Simulation summary

V4Ta5 [#139] by r2SCAN → V/N 16.0 Å³/atom